Computed values

| crystal | space group | system | method | remark | result |
|---|---|---|---|---|---|
| amorphous zinc tungsten germanium oxide (Zn0.67W0.2Ge0.13O1.53) | - | - | r²SCAN+rVV10 | a learned potential made the glass | k_min(300 K) in the Cahill-Pohl model 0.78 W/(m K); high-T Cahill-Watson-Pohl minimum thermal conductivity 0.85 W/(m K); longitudinal wave velocity 4.15 km s⁻¹; transverse sound velocity 2.13 km s⁻¹ |
| SrInAsO | P6_3mc | at 300 K | r2SCAN | - | lattice thermal conductivity along the a axis 5.8 W/(m K); lattice thermal conductivity κl in the b direction 5.8 W/(m K); lattice thermal conductivity κl in the c direction 3.6 W/(m K) |
| YNi2B2C | I4/mmm | - | vdW-DF3-opt2 | - | ΔEf -0.56 eV/atom |
| Pd4Pt4Al | I4/mmm | - | r2SCAN | - | main component Vzz of the EFG tensor at Pd 1.82 ×10²¹ V/m²; unsigned quadrupole coupling constant (QCC) of Pd 29.1 MHz; highest Pd NQR frequency 8.66 MHz; main component Vzz of the EFG tensor at Al -0.26 ×10²¹ V/m²; Al quadrupolar asymmetry parameter ηQ 0.00 |
| Magnéli phase V5O9 | P-1 | - | HSE06 | the magnetic order is undecided | maximum local magnetic moment 1.52 μB; magnetization 0.58 T; energetic preference for ferromagnetism over the lowest-lying alternative ordering 0.0 meV per magnetic atom |
| Mg3Ir3Ga2B | P-62m | - | r2SCAN | - | Bader volume averaged over Mg sites 5.0 Å3; Bader volume averaged over Ir sites 22.4 Å3; Bader volume averaged over Ga sites 18.1 Å3; Bader volume averaged over B sites 7.3 Å3 |
| Zr2Mo | P-3m1 | on the lattice of Ta2Mo | rev-vdW-DF2 | - | density of states within about 0.2 eV of the Fermi energy 1.246 states/eV per atom |
| Sr7Sb3O2 | I4/mmm | - | r²SCAN+rVV10 | - | bulk modulus 47 GPa |
| Ba2B2O5 | P2_1/c | (001) slab, top layer O, then Ba, from the bulk band edges | r2SCAN | - | surface ionization energy 4.71 eV |
| La2ZnSb4 | P-4m2 | - | r²SCAN+rVV10 | - | V/N 28.4 Å³/atom |
| Ba2Ni4Ga3Si | P-4m2 | - | r2SCAN | - | intraband plasma frequency 4.05 eV; Fermi velocity vF (rms) 4.51 ×10⁵ m/s; figure of merit ρ0λ 14.2 ×10⁻¹⁶ Ω m²; lowest plasma frequency ωp 2.38 eV; ωp,max 4.66 eV; resistivity × MFP along the best axis 10.8 ×10⁻¹⁶ Ω m² |
| AgP2 | P2_1/c | (100) slab, top layer Ag, then P, from the bulk band edges | HSE06 | - | surface ionization energy 4.03 eV |